First-principles data

formula, symmetry, system, method, remark, result
Ca2Pd2Cu4P5, I4/mmm, -, r²SCAN, -, incompressibility 114 GPa
orthorhombic La2Ag3Ga, Pmm2, -, r²SCAN, -, atomic volume 24.3 Å³ per atom
trigonal ordered In0.5Al0.5P, P3m1, -, PET-MAD-S 1.6+D3(BJ) (machine-learned potential), -, atomic volume 22.7 Å³ per atom
orthorhombic CsMnPuS3, Cmcm, -, r2SCAN+rVV10, -, E_above_hull 11 meV per atom; cohesive energy 4.56 eV/atom; ρ 5.21 g/cm3; heat of formation with spin-orbit effects included -1.680 eV/atom
SrAg2SnGe, I4mm, -, r²SCAN, -, interband contribution to ε_2 at 3 eV 12; interband contribution to ε_2 at 5 eV 6.5
orthorhombic V2CuGa, Pmmm, -, r²SCAN, -, "colour parameter L* 79; a* -2; CIELAB b* -3; CIE 1976 a,b chroma 3"
cubic YPt3(100)/B1 NaI(100), -, -, r2SCAN+rVV10, this method failed a lab check: work of separation, work of separation W_sep 0.786 J m⁻²
Nb2FePtSn2, I-42d, at 300 K, r²SCAN, -, 100 × F_cubic/F_harmonic at classical thermal displacements 12; percentage contribution of four-phonon processes to the scattering of heat-carrying phonons 3; percentage contribution of tunneling to thermal conductivity 2
"hexagonal AuSn(0001)/t-ZrO2(001), coincidence cell 3", -, -, r2SCAN+rVV10, -, shortest interatomic distance across the interface 2.25 Å
NaAgGaAlO4, I-4, -, HSE, -, computed energy gap 2.87 eV
tetragonal Pd2Ga, I4/mcm, -, PET-MAD-S 1.6 (machine-learned potential), -, wavenumber of the lowest-lying optical phonon at the Brillouin zone centre (negative if imaginary) 76.60 cm^-1
tetragonal Fe2Cu3, I4/mmm, -, r²SCAN, -, wavenumber of the lowest-lying optical phonon at the Brillouin zone centre (negative if imaginary) 108.7 cm^-1